With r2SCAN+rVV10, we obtain for C14H16N2O5S in P-1 an E above hull of 204 meV atom⁻¹, a cohesive energy per atom of 4.84 eV per atom and a ρ of 1.51 g/cm³.
With r2SCAN, we obtain for Hf5N8Sc3 in #166 a Sc 3d projected DOS at the Fermi level (states/eV per Sc atom) of 0.31, a Hf 5d projected DOS at the Fermi level (states/eV per Hf atom) of 0.41 and a N 2p projected DOS at the Fermi level (states/eV per N atom) of 0.081.
Calculations on Co5Fe in #65 with revTPSS yield a mean atomic volume of 11 Å3/atom.
Calculations on a two-dimensional structure of Hf2STe3 in #12 (1 layer thick) with r2SCAN+D3(BJ) yield a ΔEf of -1.1 eV per atom.
Calculations on CaGa2Zn6 in #123 with r2SCAN yield a magnitude of e²qQ/h at the Ga site of 12.7 MHz and a highest Ga NQR frequency of 6.33 MHz.
Calculations on K vacancy in KHfS2F in P21/m with r2SCAN with HSE06 band edges (remark: further charges may be stable) yield a number of unpaired electrons in the 0 charge state of 1 and a number of unpaired electrons in the -1 charge state of 0.00.
With r2SCAN, we obtain for YZr2F11 in Ibam a root-mean-square displacement of yttrium atoms along a at 298 K of 0.069 Å, a root-mean-square displacement of yttrium atoms along b at 298 K of 0.066 Å, a √⟨u_c²⟩ of Y at 298 K of 0.066 Å, a root-mean-square displacement of zirconium atoms along a at 298 K of 0.054 Å, a root-mean-square displacement of zirconium atoms along b at 298 K of 0.058 Å and a √⟨u_c²⟩ of Zr at 298 K of 0.079 Å.
With r2SCAN, we obtain for Hf4Mn5Zr in #123 a magnetization M of 1.2 Bohr magnetons per atom.